DFT results

crystal	space group	theory	result
Ca$_3$MgCu	P2$_1$/m, no. 11	r2SCAN meta-GGA	E above hull 63 meV atom⁻¹; E$_{coh}$ per atom 2.40 eV/atom; Fermi-level density of states 0.79 per eV per atom; bare Sommerfeld coefficient 9.30 mJ/(mol K²); mass density 2.21 g/cm^3
ScMgIr2	Fm-3m	r2SCAN meta-GGA	E above hull 10 meV atom⁻¹; E$_{coh}$ per atom 5.76 eV/atom; Fermi-level density of states 0.40 per eV per atom; bare Sommerfeld coefficient 3.76 mJ/(mol K²); mass density 12.03 g/cm^3; formation energy with SOC -0.739 eV/atom